Q: What does derived from a search for surface states (r2SCAN) give for Be₂GeSiP₄ (I-4)?
A: The share of the crystal's semilocal gap that the face keeps is 70 %.